We ran r2SCAN+U+rVV10 on VFr$_{2}$Cl$_{5}$ (No. 123) and found that its energy above hull (E$_{hull}$) is 20 meV atom⁻¹, its mass density is 4.14 g/cm3 and its formation enthalpy with spin-orbit coupling is -1.922 eV per atom. When KIO$_{3}$ (No. 146) is calculated with r2SCAN, the energy above hull (E$_{hull}$) is 0.0 meV atom⁻¹, the cohesive energy (E$_{coh}$) is 3.12 eV per atom, the mass density is 4.00 g/cm3 and the formation enthalpy with spin-orbit coupling is -0.982 eV per atom. Measurements on KIO3 (P1) find a density of 3.9 g/cm³ (293 to 298 K) and a formation enthalpy of -501.4 kJ/mol (298 K). We ran r2SCAN+rVV10 on Cu$_{3}$Cs$_{5}$I$_{2}$Cl$_{6}$ (No. 63) and found that its energy above hull (E$_{hull}$) is 0.0 meV atom⁻¹, its cohesive energy (E$_{coh}$) is 3.29 eV per atom, its mass density is 4.23 g/cm3 and its formation enthalpy with spin-orbit coupling is -1.596 eV per atom. We ran r2SCAN on NbCu$_{2}$LaBa$_{2}$O$_{8}$ (No. 140) and found that its energy above hull (E$_{hull}$) is 0.0 meV atom⁻¹, its cohesive energy (E$_{coh}$) is 5.81 eV per atom and its mass density is 6.67 g/cm3. When ZrTe$_{3}$O$_{8}$ (No. 206) is calculated with r2SCAN, the energy above hull (E$_{hull}$) is 0.0 meV atom⁻¹, the cohesive energy (E$_{coh}$) is 4.69 eV per atom, the mass density is 5.41 g/cm3 and the formation enthalpy with spin-orbit coupling is -1.735 eV per atom. We ran r2SCAN+U on VRb$_{2}$Cs$_{3}$F$_{9}$ (No. 2) and found that its energy above hull (E$_{hull}$) is 33 meV atom⁻¹ and its mass density is 4.02 g/cm3. When Ba$_{2}$AsSe$_{3}$Br (No. 62) is calculated with r2SCAN+rVV10, the energy above hull (E$_{hull}$) is 0.0 meV atom⁻¹, the cohesive energy (E$_{coh}$) is 4.13 eV per atom and the mass density is 5.09 g/cm3. We ran r2SCAN on Cu$_{4}$EuCeSi$_{4}$ (No. 123) and found that its energy above hull (E$_{hull}$) is 5 meV atom⁻¹, its cohesive energy (E$_{coh}$) is 4.59 eV per atom and its mass density is 6.67 g/cm3. When MoTa$_{2}$O$_{6}$ (No. 136) is calculated with r2SCAN+U, the energy above hull (E$_{hull}$) is 80 meV atom⁻¹, the mass density is 8.56 g/cm3 and the formation enthalpy with spin-orbit coupling is -2.785 eV per atom. We ran r2SCAN on RuNaFr$_{2}$F$_{6}$ (No. 225) and found that its energy above hull (E$_{hull}$) is 10 meV atom⁻¹, its mass density is 6.46 g/cm3 and its formation enthalpy with spin-orbit coupling is -2.599 eV per atom. We ran r2SCAN on ordered Sr$_{0.75}$Ca$_{0.25}$HfO$_{3}$ (No. 6) and found that its energy above hull (E$_{hull}$) is 8 meV atom⁻¹, its cohesive energy (E$_{coh}$) is 6.99 eV per atom, its mass density is 7.48 g/cm3 and its formation enthalpy with spin-orbit coupling is -3.642 eV per atom. When Cu$_{2}$Na$_{2}$Si$_{4}$O$_{11}$ (No. 2) is calculated with r2SCAN+U, the energy above hull (E$_{hull}$) is 14 meV atom⁻¹ and the mass density is 2.92 g/cm3. We ran r2SCAN on Cu$_{6}$OF$_{11}$ (No. 1) and found that its energy above hull (E$_{hull}$) is 42 meV atom⁻¹, its cohesive energy (E$_{coh}$) is 3.68 eV per atom and its mass density is 5.02 g/cm3. When WLaN$_{3}$ (No. 160) is calculated with r2SCAN, the energy above hull (E$_{hull}$) is 17 meV atom⁻¹, the cohesive energy (E$_{coh}$) is 6.46 eV per atom, the mass density is 9.29 g/cm3 and the formation enthalpy with spin-orbit coupling is -1.192 eV per atom. When HgRaBr$_{4}$ (No. 141) is calculated with r2SCAN+rVV10, the energy above hull (E$_{hull}$) is 94 meV atom⁻¹, the cohesive energy (E$_{coh}$) is 2.82 eV per atom, the mass density is 4.90 g/cm3 and the formation enthalpy with spin-orbit coupling is -1.429 eV per atom. When BaP2 (Pc) is calculated with r2SCAN+rVV10, the energy above hull (E$_{hull}$) is 0.0 meV atom⁻¹, the cohesive energy (E$_{coh}$) is 4.12 eV per atom and the mass density is 4.14 g/cm3. When Ga2SbAs (I-42d) is calculated with r2SCAN+rVV10, the energy above hull (E$_{hull}$) is 16 meV atom⁻¹, the cohesive energy (E$_{coh}$) is 3.29 eV per atom, the mass density is 5.51 g/cm3 and the formation enthalpy with spin-orbit coupling is -0.307 eV per atom. When PbGeF$_{6}$ (No. 148) is calculated with r2SCAN, the energy above hull (E$_{hull}$) is 20 meV atom⁻¹, the cohesive energy (E$_{coh}$) is 4.16 eV per atom, the mass density is 5.53 g/cm3 and the formation enthalpy with spin-orbit coupling is -2.615 eV per atom. We ran r2SCAN on Tl2Rh2SnS6 (P-31m) and found that its energy above hull (E$_{hull}$) is 0.0 meV atom⁻¹, its cohesive energy (E$_{coh}$) is 3.87 eV per atom, its mass density is 5.97 g/cm3 and its formation enthalpy with spin-orbit coupling is -0.570 eV per atom. When ZnSrPH (No. 129) is calculated with r2SCAN, the energy above hull (E$_{hull}$) is 48 meV atom⁻¹, the cohesive energy (E$_{coh}$) is 3.04 eV per atom and the mass density is 4.30 g/cm3. When VSr$_{5}$N$_{5}$ (No. 57) is calculated with r2SCAN, the energy above hull (E$_{hull}$) is 0.0 meV atom⁻¹, the cohesive energy (E$_{coh}$) is 4.50 eV per atom and the mass density is 4.66 g/cm3. When Dy$_{3}$CeK$_{3}$S$_{8}$ (No. 166) is calculated with r2SCAN+rVV10 (remark: 4f levels left out), the energy above hull (E$_{hull}$) is 31 meV atom⁻¹ and the mass density is 4.07 g/cm3. We ran r2SCAN on Am$_{3}$Ga$_{4}$LaO$_{12}$ (No. 6) and found that its energy above hull (E$_{hull}$) is 30 meV atom⁻¹, its cohesive energy (E$_{coh}$) is 5.54 eV per atom, its mass density is 9.61 g/cm3 and its formation enthalpy with spin-orbit coupling is -2.753 eV per atom. When Sr$_{5}$RaTe$_{6}$ (No. 12) is calculated with r2SCAN+rVV10, the energy above hull (E$_{hull}$) is 16 meV atom⁻¹, the cohesive energy (E$_{coh}$) is 4.22 eV per atom, the mass density is 5.11 g/cm3 and the formation enthalpy with spin-orbit coupling is -2.009 eV per atom. We ran r2SCAN+rVV10 on NpAc$_{2}$Na$_{3}$Te$_{6}$ (No. 12) and found that its energy above hull (E$_{hull}$) is 5 meV atom⁻¹, its cohesive energy (E$_{coh}$) is 4.13 eV per atom, its mass density is 6.01 g/cm3 and its formation enthalpy with spin-orbit coupling is -1.518 eV per atom. When K3Tb(PO4)2 (P21/m) is calculated with r2SCAN (remark: 4f levels left out), the energy above hull (E$_{hull}$) is 0.0 meV atom⁻¹ and the mass density is 3.98 g/cm3. When C$_{5}$H$_{10}$Br$_{2}$O$_{2}$ (No. 14) is calculated with r2SCAN+rVV10, the energy above hull (E$_{hull}$) is 150 meV atom⁻¹, the cohesive energy (E$_{coh}$) is 4.07 eV per atom and the mass density is 2.23 g/cm3. We ran r2SCAN+rVV10 on C18H13NO2 (P-1) and found that its energy above hull (E$_{hull}$) is 215 meV atom⁻¹, its cohesive energy (E$_{coh}$) is 5.36 eV per atom and its mass density is 1.45 g/cm3. We ran r2SCAN+rVV10 on Pt2Se3S (P-3m1) and found that its energy above hull (E$_{hull}$) is 4 meV atom⁻¹, its cohesive energy (E$_{coh}$) is 4.34 eV per atom, its mass density is 8.82 g/cm3 and its formation enthalpy with spin-orbit coupling is -0.433 eV per atom. We ran r2SCAN on ordered Ba$_{0.125}$Sr$_{0.875}$ (No. 187) and found that its energy above hull (E$_{hull}$) is 0.0 meV atom⁻¹, its cohesive energy (E$_{coh}$) is 1.84 eV per atom and its mass density is 2.68 g/cm3. When FePO$_{4}$ (No. 82) is calculated with r2SCAN+U, the energy above hull (E$_{hull}$) is 28 meV atom⁻¹ and the mass density is 2.51 g/cm3. As measured, FePO4 (phase not stated) has a density of 3.04 g/cm³. We ran r2SCAN+rVV10 on InTbCaBr$_{6}$ (No. 163) (remark: 4f levels left out) and found that its energy above hull (E$_{hull}$) is 23 meV atom⁻¹ and its mass density is 4.13 g/cm3.